NaCu3MnS4 (space group P-43m)
functional: r²SCAN
spontaneous magnetization: 0.20 T
Fermi-level spin polarization: 100 %

Cs2LiNiI6 (space group P-3m1)
functional: r2SCAN+U+rVV10
N(E_F) including spin-orbit coupling: 0.62 per eV per atom

YInSe2 (space group R-3m)
functional: r2SCAN+rVV10
maximum phonon wavenumber: 230 cm^-1
highest LO phonon frequency at Γ: 230 cm^-1
average phonon frequency: 110 cm^-1
T_D derived from the average phonon frequency: 211 K
maximum phonon gap: 6 cm^-1
zero-point energy correction: 20.5 meV atom⁻¹

CoFeBr6 (space group C2/m)
functional: r2SCAN+U+rVV10
volume: 27.9 A^3/atom

Ta3NbMo8 (space group Immm)
functional: r²SCAN
reflectance (λ = 450 nm): 60 %
reflectance (λ = 550 nm): 55 %
reflectance (λ = 633 nm): 57 %
reflectance (λ = 650 nm): 58 %

MgMnFe2C (space group P4/mmm)
functional: r²SCAN
Mn 3d PDOS at E_F (states/eV/Mn atom): 0.39
Fe 3d PDOS at E_F (states/eV/Fe atom): 0.67
C 2p PDOS at E_F (states/eV/C atom): 0.18

Ru6ZnSi5 (space group C2/m), point defect V(Si)⁰ (site 2 of 3), supercell of 24 atoms
functional: r²SCAN
mean radial shift ⟨Δr⟩ of the defect's first neighbours (negative if inward): 0.060 Å
displacement d_max of the most displaced host atom: 0.092 Å

Hg2CdTe2Se (space group Cmc21)
functional: r2SCAN+rVV10
C44: 10.9 GPa
C55: 10.6 GPa
C66: 11.6 GPa

FeWN2 (space group P63/mmc)
functional: r2SCAN+SOC
iron orbital moment m_orb for S ∥ c: 0.087 μ_B
orbital moment of Fe for a-axis magnetisation: 0.054 μ_B

EuClF (space group P4/nmm)
functional: r²SCAN
shear elastic modulus: 28.0 GPa
Young's modulus E: 71.9 GPa
Poisson's ratio ν: 0.29
crystal density: 5.88 g cm⁻³
bulk modulus: 56.0 GPa
universal elastic anisotropy index: 0.20

LaPt4Zn2Al (space group R-3m)
functional: r²SCAN
(ρλ)_max (worst transport axis): 22.0 ×10⁻¹⁶ Ω m²

Sc2TaRh3 (space group Cmmm)
functional: r²SCAN
Ta quadrupolar coupling magnitude: 449 MHz
highest zero-field quadrupole resonance frequency of the Ta nuclei: 95.7 MHz

Ni4Zn3Ge(114) (space group I4/mmm), spin polarisation off
functional: r²SCAN
work function Φ: 4.85 eV

La2Pt9In (space group Cmmm)
functional: r²SCAN
volume: 19.1 A^3/atom

Rh2AuGe (space group P4/mmm), lattice parameters set to Rh2CuGe values
functional: PET-OMat-S (machine-learned potential)
frequency of the lowest Γ-point optical mode (negative values denote imaginary frequencies): 40.49 cm^-1

VCo2Pt6 (space group Fmmm)
functional: r²SCAN
density of electronic states at ε_F: 0.61 per eV per atom

MnPdSb4 (space group P2/m)
functional: r²SCAN
volume: 24.1 A^3/atom

NaAg2I3 (space group Cc)
functional: r2SCAN+rVV10
Ag 4d PDOS per atom integrated over occupied states: 9.9
normalized first moment of the occupied Ag 4d projected density of states about the VBM: -2.78 eV
I 5p PDOS per atom integrated over occupied states: 5.5
normalized first moment of the occupied I 5p projected density of states about the VBM: -2.12 eV

Mg12Zn3InSe16 (space group R3m)
functional: r²SCAN
crystal density: 3.74 g cm⁻³
E_compound − E_competing phases: 44 meV atom⁻¹
crystal binding energy relative to isolated atoms: 3.38 eV/atom

L21 Co2TiAl
functional: LDA
total magnetic moment per atom: 0.15 μB per atom
experiment: saturation moment per atom = 0.177 μB (L2_1)

MgTi2O5 (space group C2/c)
functional: r²SCAN
incompressibility: 177 GPa
experiment: MgTi2O5 (karrooite, pseudobrookite type, Cmcm): bulk modulus = 165 GPa (ordered cations, isothermal, K' fixed at 4, high-pressure X-ray diffraction)

ZnGaAlSe4 (space group I-4)
functional: r²SCAN
remark: signs depend on the cell's orientation
e14: 0.07 C m⁻²
e15: 0.01 C m⁻²
e31: 0.01 C m⁻²
e36: 0.09 C m⁻²

BaBe2Si2O7 (space group Pmn21), Be vacancy
functional: r2SCAN with HSE06 band edges
remark: further charges may be stable
(2-/-) defect level above the top of the valence band: 2.25 eV
(2-/-) defect level below the bottom of the conduction band: 5.38 eV

Sr2BiInSe5 (space group Cmc2_1)
functional: r2SCAN+rVV10
energy offset between the first and second valence bands: 0.37 eV

In2O3 (space group Ia-3), manganese diffusing interstitially, bixbyite, 2+ charge state, unpaired electrons: 5
functional: HSE06
3D migration barrier: 0.78 eV

LiAlP2S6 (space group C2/c), 300 K
functional: r2SCAN+rVV10
third-order force as a percentage of the second-order force for classical thermal displacements: 16
Γ_4ph as a percentage of Γ_total for heat-carrying phonons: 7
percent of lattice heat conduction due to interband phonon tunneling: 7

Na3POS3(100) (space group Cmc2_1), outermost layer Na, subsurface S
functional: r²SCAN
γ_surf: 0.26 J/m2

ordered PdIn0.5Ga0.5 (space group P4/mmm)
functional: r²SCAN
ρ_ab (phonon-limited, 300 K): 16.03 μΩ-cm
phonon contribution to the c-axis resistivity at 300 K: 17.58 μΩ-cm
total EPC strength λ: 0.679
electron mean free path at 300 K: 5.981 nm

ScInSi2O7 (space group C2)
functional: r2SCAN+rVV10
direction-averaged hole mass m_h (harmonic mean): 2.384 m₀

Rb5Au2I (space group I4/mcm)
functional: r²SCAN
Au 5d PDOS at E_F (states/eV/Au atom): 0.016
I 5p PDOS at E_F (states/eV/I atom): 0.13

CoBe3 (space group I4/mmm)
functional: r²SCAN
interband imaginary permittivity ε″ at 3 eV: 16
interband imaginary permittivity ε″ at 5 eV: 8.7

L21 ScCu2Al(100), outermost layer half a layer of Cu, subsurface ScAl
functional: r²SCAN
γ_surf: 1.88 J/m2